1. NiGeS3 [P-31m]: rev-vdW-DF2 unit cell volume 185.0 Å³, number of formula units Z 2
2. SnO2 [Pnma]: DFT-r2SCAN unit cell volume 157.9 Å³, number of atoms in the cell 12
3. rhombohedral ScAuSe2 [R3m, #160]: PET-OMAD-S (machine-learned potential) unit cell volume (hexagonal axes) 272.7 Å³, number of formula units Z 3
4. W2IrCo [Pmmm]: WC unit cell volume (Z = 1) 55.67 Å³
5. hexagonal TaWAl [P-6m2, #187]: DFT-PBEsol unit cell volume (3 atoms) 49.64 Å³, volume per atom 16.55 Å³
6. monoclinic TaPt2Se3 [P2_1/m, #11]: r²SCAN+rVV10 unit cell volume 257.6 Å³, number of atoms in the cell 12
7. ZrPtSe2Te2 [Pm]: rVV10 unit cell volume (6 atoms) 158.0 Å³
8. monoclinic RuAs4 [P2_1/c, #14]: DFT-r2SCAN unit cell volume 188.8 Å³, number of formula units Z 2
9. trigonal Li3LaBi2 [P-3m1, #164]: DFT-r2SCAN unit cell volume 147.5 Å³, number of formula units Z 1
10. orthorhombic BeSiN2 [Pna21]: PET-OMat-S (machine-learned potential) unit cell volume (Z = 4) 136.1 Å³
11. rhombohedral SrY2Rh9 [R-3m, #166]: DFT-r2SCAN unit cell volume (hexagonal axes, Z = 3) 627.1 Å³, volume per atom 17.42 Å³
12. hexagonal MnCoGe [P63/mmc]: SevenNet-0 (machine-learned potential) unit cell volume 74.23 Å³, number of formula units Z 2
13. orthorhombic Ba5(BO3)3(CN) [C222_1, #20]: DFT-r2SCAN unit cell volume 1238 Å³, number of formula units Z 4
14. FeMoCl6 [P-62m]: r²SCAN+U+rVV10 unit cell volume (Z = 2) 396.6 Å³
15. cuprite-type gold(I) oxide: r²SCAN+U unit cell volume 105.7 Å³, number of atoms in the cell 6
16. orthorhombic CeMnON [Pmc2_1, #26]: DFT-r2SCAN unit cell volume (Z = 2) 116.2 Å³
17. Cs2ZrCl6 [P-3m1]: DFT-HSE06 unit cell volume 296.7 Å³, number of atoms in the cell 9
18. tetragonal HfTaAl6 [P4/mmm, #123]: DFT-r2SCAN unit cell volume (8 atoms) 130.5 Å³
19. LaCuAu2 [I4/mmm]: mBEEF unit cell volume (8 atoms) 169.3 Å³
20. ScGeBiTe4 [R3m]: rev-vdW-DF2 unit cell volume (hexagonal axes) 641.4 Å³, number of atoms in the cell 21, volume per atom 30.54 Å³
21. rhombohedral AuBO2 [R-3m, #166]: MACE-MPA-0 (machine-learned potential) unit cell volume (hexagonal axes) 107.4 Å³, number of atoms in the cell 12
22. Ir2CuAl [Fm-3m]: MS0 unit cell volume (16 atoms) 206.1 Å³
23. orthorhombic Pb3Sb [Cmcm, #63]: DFT-r2SCAN unit cell volume (Z = 4) 498.4 Å³, volume per atom 31.15 Å³
24. PS2 [C2]: MACE-MPA-0+D3(BJ) (machine-learned potential) unit cell volume 566.5 Å³, number of atoms in the cell 24, volume per atom 23.60 Å³